Calculated properties

According to r2SCAN, harmonic, Li2O2 (P-6m2) has a ratio of the lowest phonon gap's upper edge to its lower (1 if there is no gap) by r2SCAN of 1.17, a zero-point energy by r2SCAN of 74.6 meV per atom and a vibrational entropy at 298 K by r2SCAN of 61.2 J/(mol K). Measurements on Li2O2 (P63/mmc) find a standard entropy of 13.5 cal/(mol K) (298 K).
At the DFT-LDA level, zinc-blende BeSe (F-43m) (at 12 GPa) shows a mean linear thermal expansion coefficient at 300 K of 3.506 10⁻⁶/K, a mean Grüneisen parameter at 300 K of 0.655, a heat capacity at constant pressure at 300 K of 36.52 J/(mol K) and an entropy at 298.15 K of 39.36 J/(mol K).
At the DFT (PBE) level, B1 RbH (remark: doubtful) shows a mean linear thermal expansion coefficient at 300 K of 42.73 10⁻⁶/K, a mean Grüneisen parameter at 300 K of 1.221, a heat capacity at constant pressure at 300 K of 41.78 J/(mol K) and an entropy at 298.15 K of 64.68 J/(mol K).
According to DFT (PBEsol), sphalerite ZnSe has a mean linear thermal expansion coefficient at 300 K of 7.376 10⁻⁶/K, a mean Grüneisen parameter at 300 K of 0.828, a heat capacity at constant pressure at 300 K of 47.54 J/(mol K) and an entropy at 298.15 K of 72.28 J/(mol K). In the lab, it shows a linear thermal expansion coefficient of 7.2 10⁻⁶/K (300 K), a Grüneisen parameter of 0 (zincblende, low-temperature limit, from thermal expansion), a heat capacity of 48.19 J/(mol K) (298 K, from fit to measured heat capacities, calorimetry) and a standard entropy of 72.12 J/(mol K) (298 K, from fit to measured heat capacities, calorimetry).